Task: estimate the r2SCAN+D4 result for δ-Cd(IO3)2.
Answer: unit cell volume 562.7 Å³, number of formula units Z 4 and volume per atom 15.63 Å³

Q: What does r²SCAN give for Ca6MgGa (space group I4/mmm)?
A: The unit cell volume (Z = 2) is 558.2 Å³.

Task: estimate the r2SCAN+D3(BJ) result for Ag (space group Im-3m).
Answer: unit cell volume 34.10 Å³ and number of atoms in the cell 2

Q: What does PBE give for trigonal Pb3SSe2 (space group P-3m1, #164)?
A: The unit cell volume (6 atoms) is 174.3 Å³.

Q: What does r²SCAN give for Ti4Ta2Sn3C4 (space group P63/mmc)?
A: The unit cell volume (Z = 2) is 373.4 Å³.

Task: estimate the r²SCAN result for tetragonal CaMgPb (space group P4/nmm, #129).
Answer: unit cell volume (6 atoms) 168.6 Å³ and volume per atom 28.10 Å³

Q: What does r2SCAN+rVV10 give for Al2SnO5 (space group Pnnm)?
A: The unit cell volume (32 atoms) is 393.3 Å³.

Task: estimate the PBEsol result for ZrCu2Sn (space group P63/mmc).
Answer: unit cell volume 131.9 Å³ and number of formula units Z 2